DFT results

Crystal; Symmetry; Method; Result
Cd₂SnAs₂; P-3m1; r²SCAN; unit cell volume (Z = 1) 122.6 Å³
Ag₃Cu₄; R-3m; MACE-MPA-0 (machine-learned potential); unit cell volume (hexagonal axes, 21 atoms) 311.1 Å³
BaMg2SeS2; Immm; HSE; unit cell volume (12 atoms) 288.9 Å³
VRu₃; P6₃/mmc; GGA-PBEsol; cell volume V (Z = 2) 105.9 Å³